Calculated properties

double perovskite Ca2ScNbO6
functional: Boltzmann equation in the hybrid HSE06
off-diagonal fraction κOD/κL at 300 K from phonon Boltzmann transport at the HSE06 level: 15.31 %
κL,max/κL,min at 300 K (HSE06, BTE): 1.10
κL along the lowest-κ direction at 300 K (HSE06, BTE): 4.62 W/m·K
mean phonon Γ/ω (HSE06, 300 K): 2.5 %
direction-averaged lattice thermal conductivity κ_lat at 300 K from the HSE06 phonon BTE: 4.85 W/m·K

wurtzite-derived Zn2SbN3 in Cmc21
functional: Boltzmann equation in the hybrid HSE06
off-diagonal fraction κOD/κL at 300 K from phonon Boltzmann transport at the HSE06 level: 0.65 %
κL,max/κL,min at 300 K (HSE06, BTE): 1.40
κL along the lowest-κ direction at 300 K (HSE06, BTE): 29.65 W/m·K
average phonon linewidth as a percentage of frequency at 300 K from a BTE calculation at the HSE06 level: 0.82 %
directionally averaged HSE06 κL at 300 K: 35.2 W/m·K